Computed values

crystal & space group & functional & result \\
\hline
In3Al2Sb5 & Imm2 & GGA-PBE & unit cell volume 675.8 Å³; number of formula units Z 2; volume per atom 33.79 Å³ \\
CePtP & P63/mmc, No. 194 & r²SCAN & unit-cell volume 122.8 Å³; number of formula units Z 2 \\
Si & - & GGA-PBEsol & volume of the conventional unit cell (8 atoms) 160.5 Å³ \\
TiWSi & I4mm, No. 107 & HSE & unit cell volume (Z = 2) 88.61 Å³ \\
Rb2CuNiO4 & Fdd2 & r2SCAN+U & unit cell volume 1354 Å³; number of formula units Z 8 \\
CaMoO3(SeO3) & P3, No. 143 & r2SCAN+U & cell volume V 123.7 Å³; number of atoms in the cell 9; volume per atom 13.74 Å³ \\
V6Cr2Mo3In & Immm & GGA-PBEsol & volume of the conventional unit cell 329.3 Å³; number of formula units Z 2 \\
SrCaAl4O8 & Pm, No. 6 & MS1 & volume of the unit cell 152.4 Å³; number of formula units Z 1 \\